First-principles data

r²SCAN+rVV10 run on PdCoO2(0001)/Nb3Ge(111) interface finished: work of separation per unit area = 5.04 J/m^2, minimum interfacial distance = 2.48 Å, contact potential difference = 1.04 eV
r²SCAN+D3(BJ) run on VSe2 [R3m] finished: volume = 20.3 Å3/atom
r2SCAN meta-GGA run on SrBa2YTe4 [P2/m], on the lattice of SrCa2YTe4 finished: mean distance to the closest neighbouring atom = 3.119 Å, average Ba-site bond length (6 nearest neighbors) = 3.300 Å
r2SCAN meta-GGA run on PtAg2Au [C2/m] finished: calculated energy gap = 0.00 eV
r²SCAN and HSE06 run on Eu(SO4)(OH) [P21/c] finished: ε_∞ = 3.05, ε_0 − ε_∞ = 8.00, index of refraction (n) = 1.75, birefringence = 0.020, reflectance R (hν < E_g) = 0.074, electronic polarizability volume = 8.67 Å³ per formula unit
HSE06+D3(BJ) run on C17H13F3O5S [P-1], under 2 GPa (remark: doubtful) finished: electron band mass = 3.60 m_e
r2SCAN meta-GGA run on Ti2Fe4GaAs [P4/mmm], temperature: 300 finished: κ_ph ∥ c (300 K, BTE, r2SCAN) = 31.83 W/(m·K)
r2SCAN meta-GGA run on SiGe(001)–Au3Cu interface finished: γ_int = 0.43 J/m^2
r2SCAN meta-GGA run on diopside-type CaMgGe2O6, at T = 600 K finished: median free path of the heat carriers = 4.1 nm, median speed of heat-carrying phonons = 3.0 km s⁻¹, median lifetime of heat-carrying phonons = 1.5 ps
r2SCAN meta-GGA run on La6RhSn2 [P-62m] finished: magnetic moment per atom = 0.00 μB per atom
r²SCAN+U run on Rb2InPuCl6 [P21/c] finished: formation energy from the elements = -2.08 eV per atom
r²SCAN+rVV10 run on monoclinic GeAs [C2/m] finished: elastic constant C44 = 23.6 GPa, elastic constant C55 = 20.6 GPa, elastic constant C66 = 36.4 GPa, elastic constant C15 = 16.3 GPa, elastic constant C25 = 8.7 GPa, elastic constant C35 = 18.2 GPa
rev-vdW-DF2 run on SnBiSe3 [R-3] finished: formation energy from the elements = -0.31 eV per atom
r2SCAN meta-GGA run on Sr2Ni4InAs3 [P-4m2] finished: elastic shear modulus = 42.7 GPa, E = 112 GPa, Poisson ratio (ν) = 0.31, ρ_calc = 6.97 g cm⁻³, inverse volume compressibility = 96.4 GPa
r²SCAN with HSE06 band edges run on La2OSeF2 [R-3m], Br replacing Se, under the most favorable growth conditions for the defect (remark: further charges may be stable) finished: defect formation energy at the valence band maximum (q = +1) = -2.28 eV
r²SCAN+rVV10 run on Cs2TeS4 [C2/m] finished: volume = 32.1 Å3/atom